## Ca2Mg2GeSi in No. 187
r²SCAN results
imaginary part of the interband dielectric function at 0.5 eV: 0.30
imaginary part of the interband dielectric function at 0.75 eV: 1.7
imaginary part of the interband dielectric function at 1 eV: 2.5
imaginary part of the interband dielectric function at 1.25 eV: 2.6
imaginary part of the interband dielectric function at 1.5 eV: 6.2
imaginary part of the interband dielectric function at 2 eV: 42

## CsCa(N3)3·H2O in No. 2, point defect F_O
r²SCAN with HSE06 band edges results
ZPL position for hole capture by a center of charge 0: 2.72 eV
classical nonradiative hole-trapping barrier (defect charge 0 before capture): 0.05 eV

## Sr2NiGe in No. 160
r²SCAN+rVV10 results
remark: metallic, and in good metals electrons carry most of the heat
charge-carrier thermal conductivity LσT at 300 K calculated with r²SCAN: 13 W/(m K)
K/G: 2.56
longitudinal sound velocity v_L: 3.14 km s⁻¹
transverse elastic wave velocity v_t: 1.59 km s⁻¹
mean sound speed: 1.79 km s⁻¹
characteristic Debye temperature Θ: 169 K
κ_ph,min: 0.36 W/(m K)

## MnNiSeS in No. 25, 3 + 3 superlattice
r²SCAN+rVV10 results
remark: doubtful: differences from other cells or methods may come from unequal k-meshes, smearings or other settings
density of states N(E) averaged over approximately E_F ± 0.4 eV: 0.646 states/eV per atom